Calculated properties

Calculations on Ti2Fe5AlB2 (P4/mbm) with DFT (r2SCAN) yield an energy above hull of 153 meV/atom, a cohesive energy of 5.19 eV/atom, a states at Fermi level of 0.60 per eV per atom, an unenhanced Sommerfeld coefficient of 14.2 mJ/(mol K²) and a density of 6.54 g/cm³.